First-principles data

| crystal | symmetry | functional | result |
|---|---|---|---|
| Th2Tl | I4/mcm | DFT-r2SCAN | plasma energy (a) 3.0 eV; plasma energy (c) 4.0 eV |
| Ba3GaGe3 | Imm2 | DFT-r2SCAN | plasma energy 2.5 eV; root mean square Fermi speed 0.45 ×10⁶ m/s; coupling weighted logarithmic mean phonon energy 7.9 meV; coupling weighted root mean square phonon energy 10 meV; lambda times mean square phonon energy 70 meV²; phonon energy below which half of lambda lies 8.1 meV |
| TaRu3 | I4/mmm | DFT-r2SCAN | plasma energy 6.1 eV; root mean square Fermi speed 0.46 ×10⁶ m/s; states of both spins at Fermi level 0.96 per eV per atom; electron phonon coupling lambda 0.74; transport electron phonon coupling 0.73; phonon energy below which half of the transport coupling lies 17 meV |
| CsCl-type HfRu | - | PBEsol + spin-orbit coupling | plasma energy 4.3 eV; root mean square Fermi speed 0.77 ×10⁶ m/s; coupling weighted logarithmic mean phonon energy 19 meV; coupling weighted root mean square phonon energy 21 meV; lambda times mean square phonon energy 53 meV²; phonon energy below which half of lambda lies 22 meV |
| CaCoSi | P4/nmm | DFT-r2SCAN | plasma energy 3.8 eV; root mean square Fermi speed 0.49 ×10⁶ m/s; states of both spins at Fermi level 0.44 per eV per atom; electron phonon coupling lambda 0.27; transport electron phonon coupling 0.28; phonon energy below which half of the transport coupling lies 20 meV |
| CoSbTe | Pmn2_1 | DFT-r2SCAN | plasma energy 1.9 eV; root mean square Fermi speed 0.38 ×10⁶ m/s; states of both spins at Fermi level 0.19 per eV per atom; electron phonon coupling lambda 0.07; transport electron phonon coupling 0.09; phonon energy below which half of the transport coupling lies 22 meV |
| Ba2Bi | I4/mmm | PBEsol + spin-orbit coupling | plasma energy 1.8 eV; root mean square Fermi speed 0.29 ×10⁶ m/s; states of both spins at Fermi level 0.67 per eV per atom; electron phonon coupling lambda 0.52; transport electron phonon coupling 0.61; phonon energy below which half of the transport coupling lies 4.9 meV |
| Mg4Rh7P6 | Im-3m | DFT-r2SCAN | plasma energy 2.4 eV; root mean square Fermi speed 0.32 ×10⁶ m/s; states of both spins at Fermi level 0.30 per eV per atom; electron phonon coupling lambda 0.36; transport electron phonon coupling 0.38; phonon energy below which half of the transport coupling lies 22 meV |
| τ-manganese aluminum | - | DFT-PBEsol | plasma energy (carriers by spin, each) 3.0 eV; states at Fermi level (carriers by spin, each) 0.23 per eV per atom; electron phonon coupling lambda (carriers by spin, each) 0.27; transport electron phonon coupling (carriers by spin, each) 0.29 |
| Sr3Ca2Al9 | R-3m | DFT-r2SCAN | plasma energy (a) 3.9 eV; plasma energy (c) 1.4 eV |
| Ca3LaMg8 | R3m | DFT-r2SCAN | plasma energy 3.2 eV; root mean square Fermi speed 0.42 ×10⁶ m/s; states of both spins at Fermi level 0.62 per eV per atom; electron phonon coupling lambda 0.27; transport electron phonon coupling 0.27; phonon energy below which half of the transport coupling lies 17 meV |
| ordered Sr0.5Ca0.5NiIn2 | Amm2 | DFT-r2SCAN | plasma energy 4.2 eV; root mean square Fermi speed 0.58 ×10⁶ m/s; states of both spins at Fermi level 0.44 per eV per atom; electron phonon coupling lambda 0.29; transport electron phonon coupling 0.29; phonon energy below which half of the transport coupling lies 12 meV |